Computed values

formula & symmetry & method & magnetization allowing for noncollinear spins [T] & ΔE = E(FM) − E(lowest order, noncollinear included) [meV per magnetic atom] \\
\hline
antiperovskite Mn3CuN & Pm-3m & DFT-r2SCAN & 1.22 & 45 \\